Simulation summary

Mg₇Sn in Fm3̄m, no. 225 / PET-MAD-S 1.6 (machine-learned potential) / modulus of rigidity (Hill average): 20.16 GPa / E_VRH: 51.96 GPa / C11: 59.35 GPa / C12: 31.89 GPa / C44: 26.07 GPa / Hill-averaged Poisson ratio: 0.289
LaBiF₆ in Amm2, no. 38 / r2SCAN shifted to the HSE06 gap / absorption threshold for vertical transitions at α = 1 μm⁻¹: 6.70 eV / calculated optical absorption onset relative to Eg: 0.13 eV / absorption threshold for vertical transitions at α = 10 μm⁻¹: 7.23 eV / optical absorption coefficient for vertical transitions at a wavelength of 589 nm: 0.00 per μm / limiting efficiency of a 0.5-micrometre-thick solar cell based on the direct absorption spectrum: 0.0 %
NaVCl4 in C2/c / r2SCAN+U+rVV10 / calculated density: 2.51 g/cm^3
beta-germanium(IV) selenide in P2₁/c, no. 14, arsenic at the selenium position (AsSe), Wyck. 4e, frac. coords [0.43, 0.17, 0.4] / r2SCAN+rVV10 with HSE06 band edges / number of unpaired electrons in the +1 charge state: 0.00 / number of unpaired electrons in the 0 charge state: 1 / number of unpaired electrons in the -1 charge state: 0.00